DFT results

- infinite-layer SrCuO2: r²SCAN root-mean-square displacement of Sr along one axis at 298 K 0.072 Å, root-mean-square displacement of Cu along one axis at 298 K 0.069 Å, root-mean-square displacement of O along one axis at 298 K 0.084 Å